Simulation summary

Li2CeNpS4 (P2/m) | DFT (r2SCAN) | electron density of states mass 0.95 m_e | effective density of conduction states at 300 K 2.3e+19 per cm³ | distance to the next conduction band of its spin 0.04 eV | hole density of states mass 16 m_e | effective density of valence states at 300 K 1.5e+21 per cm³ | distance to the next valence band of its spin 0.19 eV
rhombohedral Rb4ZnF6 (R-3c) | DFT (r2SCAN) | electron density of states mass 0.51 m_e | effective density of conduction states at 300 K 9.1e+18 per cm³ | distance to the next conduction band 1.63 eV | hole mass 46 m_e | hole density of states mass 30 m_e | effective density of valence states at 300 K 4.2e+21 per cm³
monoclinic MnPaSeS2 (P2_1/m) | DFT (r2SCAN) | electron density of states mass 13 m_e | effective density of conduction states at 300 K 1.1e+21 per cm³ | distance to the next conduction band of its spin 0.00 eV | hole mass 2.9 m_e | hole density of states mass 2.8 m_e | effective density of valence states at 300 K 1.1e+20 per cm³
tetragonal Rb2MgGeTe4 (I-42m) | r2SCAN+rVV10 | electron density of states mass 0.41 m_e | effective density of conduction states at 300 K 6.5e+18 per cm³ | distance to the next conduction band 2.53 eV | hole mass 0.85 m_e | hole density of states mass 2.9 m_e | effective density of valence states at 300 K 1.2e+20 per cm³
AgCuAl2Te4 (I-4) | r2SCAN+rVV10 | electron density of states mass 0.15 m_e | effective density of conduction states at 300 K 1.5e+18 per cm³ | distance to the next conduction band 0.31 eV | hole mass 0.64 m_e | hole density of states mass 0.76 m_e | effective density of valence states at 300 K 1.7e+19 per cm³
orthorhombic Ca3Sn2O7 (Cmc2_1) | DFT (r2SCAN) | electron density of states mass 0.45 m_e | effective density of conduction states at 300 K 7.6e+18 per cm³ | distance to the next conduction band 1.41 eV | hole mass 9.7 m_e | hole density of states mass 17 m_e | effective density of valence states at 300 K 1.7e+21 per cm³
orthorhombic germanium monoxide (P2_12_12_1) | DFT (r2SCAN) | electron density of states mass 0.68 m_e | effective density of conduction states at 300 K 1.4e+19 per cm³ | distance to the next conduction band 0.39 eV | hole mass 1.0 m_e | hole density of states mass 1.5 m_e | effective density of valence states at 300 K 4.8e+19 per cm³
monoclinic titanium(IV) sulfate (C2/m) | r2SCAN+rVV10 | electron density of states mass 9.0 m_e | effective density of conduction states at 300 K 6.8e+20 per cm³ | distance to the next conduction band 0.19 eV | hole mass 9.0 m_e | hole density of states mass 8.2 m_e | effective density of valence states at 300 K 5.9e+20 per cm³
monoclinic KCaFeCl5 (C2/c) | r2SCAN+U+rVV10 | electron density of states mass 22 m_e | effective density of conduction states at 300 K 2.6e+21 per cm³ | distance to the next conduction band of its spin 0.00 eV | hole mass 29 m_e | hole density of states mass 11 m_e | effective density of valence states at 300 K 8.6e+20 per cm³
tetragonal RaSr3Ti4O12 (P4/mmm) | DFT (r2SCAN) | electron density of states mass 2.4 m_e | effective density of conduction states at 300 K 9.6e+19 per cm³ | distance to the next conduction band 0.00 eV | hole mass 2.2 m_e | hole density of states mass 5.9 m_e | effective density of valence states at 300 K 3.6e+20 per cm³
trigonal BaSrFe4O8 (P-31m) | r2SCAN+U | electron density of states mass 32 m_e | effective density of conduction states at 300 K 4.6e+21 per cm³ | distance to the next conduction band of its spin 0.00 eV | hole mass 4.8 m_e | hole density of states mass 9.7 m_e | effective density of valence states at 300 K 7.5e+20 per cm³
triclinic C11H11NOS2 (P-1) | r2SCAN+rVV10 | electron density of states mass 4.6 m_e | effective density of conduction states at 300 K 2.5e+20 per cm³ | distance to the next conduction band 0.13 eV | hole mass 8.1 m_e | hole density of states mass 6.4 m_e | effective density of valence states at 300 K 4.1e+20 per cm³